TaNb2W2Mo [Cmmm] / SG4 / Debye temperature (elastic): 333.6 K
Tl2TiF6 [P-3m1], holes / HSE06 with spin–orbit coupling / Seebeck coefficient at 300 K and a carrier concentration of 1e+18 cm⁻³: 670 μV/K / Seebeck coefficient at 300 K and a carrier concentration of 1e+19 cm⁻³: 472 μV/K / Seebeck coefficient at 300 K and a carrier concentration of 1e+20 cm⁻³: 279 μV/K / Seebeck coefficient at 300 K and a carrier concentration of 1e+21 cm⁻³: 121 μV/K
Sc6Ni2Ru [I4/mcm], reaction: uptake_H2 / the RPA on a reaction (on r2SCAN's orbitals) / RPA energy release (−ΔE) for the H2 uptake reaction: 2.10 eV per molecule
Ca4N2S [Cmcm] / DFT-r2SCAN / me*[010]: 0.50 m0 / electron effective mass along a: 0.52 m0 / c-axis electron effective mass: 0.60 m0
face-centered cubic Au(110)/D8m W5Si3(110) stack / r2SCAN+rVV10 / work of separation: 3.18 J m-2 / shortest film–substrate distance: 2.48 Å / contact potential Vc: 0.37 eV
chalcopyrite lithium selenoindate [I-42d] / MACE-MPA-0 (machine-learned potential) / E_f: -0.89 eV per atom
RbMgP [P4/nmm], 600 K / r2SCAN+rVV10 / wavenumber below which vibrational modes carry 50% of the heat current: 50 1/cm / wavenumber below which vibrational modes carry 90% of the heat current: 224 1/cm
chromium dichloride(110) [Pnnm], Cl-terminated, with Cl and 2 Cr beneath / r2SCAN+U / vertical relaxation of surface chlorine (negative towards the centre of the slab): -0.04 Å